Compound; Space group; Theory; Calculated smallest direct gap [eV]
Be3CdZn3S7; R3m; vdW-DF3-opt2; 1.783